Computed values

Compound, Space group, Theory, Result
Mg6AuCu, P4/mmm, PBEsol, unit cell volume 148.1 Å³; number of atoms in the cell 8
MnSe, R-3m, PBE, unit cell volume (hexagonal axes) 118.0 Å³; number of atoms in the cell 6; volume per atom 19.66 Å³
full-Heusler Pd2HfGa, -, optB86b-vdW, volume of the conventional unit cell (16 atoms) 259.5 Å³
lithium hafnium hydride (LiHf2H6), Immm, r2SCAN, unit cell volume 151.9 Å³; number of atoms in the cell 18
tantalum niobium indium carbide (TaNbInC), P-6m2, r2SCAN, unit cell volume 125.5 Å³; number of atoms in the cell 8
scandium carbide (Sc4C3), Cmmm, r2SCAN+rVV10, unit cell volume (Z = 2) 208.2 Å³
Hg2BeS2Se, I-4m2, PBE+D3(BJ), cell volume (12 atoms) 267.6 Å³; volume per atom 22.30 Å³
intermetallic HfZrMoRh, P4mm, optB86b-vdW, unit-cell volume 70.65 Å³; number of formula units Z 1
diamond cubic Si, Fd-3m, GFN1-xTB (tight binding), unit cell volume (8 atoms) 175.9 Å³
hexagonal CdSe, -, Stillinger-Weber (force field), unit cell volume 110.7 Å³; number of formula units Z 2; volume per atom 27.68 Å³
cadmium niobium oxide (Cd3Nb2O8), C2/m, r2SCAN, unit cell volume (Z = 2) 372.4 Å³
Ba3Sb2O6, P-1, r2SCAN, unit cell volume 671.9 Å³; number of atoms in the cell 33; volume per atom 20.36 Å³
intermetallic MnCo3Ga2, P-3m1, PBEsol, cell volume 135.6 Å³; number of atoms in the cell 12
thallium vanadium oxide (TlVO3), R3m, PBE, unit cell volume (hexagonal axes) 212.8 Å³; number of atoms in the cell 15; volume per atom 14.19 Å³
zirconium rhodium silicide (Zr6Rh16Si7), Fm-3m, r2SCAN, cell volume (116 atoms) 1714 Å³
LaNi4CuSb3, Cmcm, r2SCAN, volume of the unit cell (36 atoms) 642.6 Å³